DFT results

Within HSE06, a neutral vacancy on the Tl sublattice in rhombohedral Ag1 F6 Na2 Tl1 (R3) (40-atom supercell, referenced to the pure elements) is found to have an E_f of 4.51 eV.
Within HSE06, a neutral vacancy on the Fe sublattice in wolframite-type ferric vanadate (24-atom supercell, referenced to the pure elements) (remark: not the ground state) is found to have an E_f of 8.59 eV.
A neutral Rh vacancy (14-fold site) in Mg2VRh5B2 (P4/mbm) (40-atom cell, from the pure elements) was studied in PBEsol (remark: doubtful: a label or description may not fit the structure that was computed), where its E_f equals 2.82 eV.
Within HSE06, a neutral Te-on-Cd antisite (next to 4 S) in Cd3ZnS2Te2 (Pmm2) (32-atom cell, from the pure elements) (remark: doubtful: it includes the strain energy of another functional's geometry) is found to have an E_f of 3.64 eV.
A neutral vacancy on the Si sublattice in C49 zirconium disilicide (Si-rich growth conditions, 4c site at fractional coordinates (0, 0.45, 0.25)) was studied in r2SCAN, where its E_f equals 0.91 eV.
A neutral vacancy on the C sublattice in hexagonal C2 Cr1 Ti1 (P6₃/mmc) (32-atom supercell, referenced to the pure elements) was studied in MS1 (remark: doubtful: it includes the strain energy of another functional's geometry), where its E_f equals 0.76 eV.
Within r2SCAN, a neutral vacancy on the B sublattice in orthorhombic yttrium borate (Cmcm) (B-rich growth conditions, 4c site at fractional coordinates (0, 0.42, 0.25)) is found to have an E_f of 9.77 eV.
Within r2SCAN+SOC, a neutral vacancy on the Au sublattice in tetragonal Au1 Cu1 In4 (P4/mmm) (24-atom supercell, referenced to the pure elements) is found to have an E_f of 1.35 eV.
A neutral vacancy on the Ta sublattice (site 1 of 3) in orthorhombic C8 Nb1 Ta6 W1 (Immm) (32-atom supercell, referenced to the pure elements) was studied in TM (remark: doubtful: it includes the strain energy of another functional's geometry), where its E_f equals 4.32 eV.
A neutral vacancy on the Al sublattice in hexagonal chromium titanium aluminum carbide (P6₃/mmc) (at the Al-rich extreme) was studied in r2SCAN, where its E_f equals 2.69 eV.
Within MACE-MPA-0 (machine-learned potential), a neutral vacancy on the Sn sublattice in rhombohedral Cs2 O3 Sn2 (R3̄m) (28-atom supercell, referenced to the pure elements) is found to have an E_f of 2.04 eV.
Within LDA, a neutral vacancy on the Cu sublattice in tetragonal Cu2 F8 La1 (I422) (33-atom supercell, referenced to the pure elements) (remark: doubtful: it includes the strain energy of another functional's geometry) is found to have an E_f of 6.42 eV.
Within r2SCAN+SOC, a neutral vacancy on the Se sublattice (site 2 of 3) in trigonal ordered PtS₀.₄Se₀.₆Te (P3m1) (60-atom supercell, referenced to the pure elements) (remark: doubtful: it includes the strain energy of another functional's geometry) is found to have an E_f of 1.61 eV.
Within r2SCAN, a neutral vacancy on the N sublattice in orthorhombic B1 N2 Ti4 (Cmcm) (at the N-rich extreme) is found to have an E_f of 4.00 eV.
Within r2SCAN+rVV10, a neutral vacancy on the Se sublattice in olivine-type Mg₂SnSe₄ (at the Se-rich extreme) is found to have an E_f of 1.48 eV.
Within r2SCAN, neutral Pt on the Ge site (7-fold site) in trigonal Ge4 Ni5 Pd1 Pt1 (P3m1) (33-atom supercell, referenced to the pure elements) is found to have an E_f of 1.24 eV.
A neutral vacancy on the Co sublattice in tetragonal Co1 Rh4 (I4/m) (in the cobalt-rich limit, using a cell of 30 atoms) was studied in BEEF-vdW (remark: doubtful: it includes the strain energy of another functional's geometry), where its E_f equals 1.18 eV.
Within r2SCAN+U, a neutral vacancy on the O sublattice in orthorhombic O7 Sr1 V3 (Pnma) (8d site (0.05, 0.55, 0.74), O-rich conditions) is found to have an E_f of 4.62 eV.
Within PET-OMat-S (machine-learned potential), a neutral vacancy on the Ga sublattice (site 2 of 2) in rhombohedral Ga6 In1 P7 (R3) (28-atom supercell, referenced to the pure elements) is found to have an E_f of 4.28 eV.
Within HSE06, a neutral vacancy on the Al sublattice (8-fold site) in rhombohedral Al2 Cu3 Ni3 (R3m) (32-atom supercell, referenced to the pure elements) (remark: doubtful: it includes the strain energy of another functional's geometry) is found to have an E_f of 2.46 eV.
A neutral vacancy on the B sublattice in orthorhombic B2 Co3 Mn1 (Fmm2) (36-atom supercell, referenced to the pure elements) was studied in r2SCAN (remark: doubtful), where its E_f equals 1.53 eV.
A neutral Nb vacancy in NbSiC2 (Pmn21) (32-atom cell, from the pure elements) was studied in PET-OMAD-S (machine-learned potential), where its E_f equals 3.35 eV.
Within r2SCAN+rVV10, a neutral vacancy on the Ca sublattice in orthorhombic As4 Ca3 In2 (Pnnm) (4g site at (0.28, 0.2, 0), under Ca-rich conditions) is found to have an E_f of 4.06 eV.
A neutral vacancy on the Pd sublattice (site 1 of 4) in tetragonal Bi1 Pd9 V2 (P4/mmm) (24-atom supercell, referenced to the pure elements) was studied in r2SCAN, where its E_f equals 0.72 eV.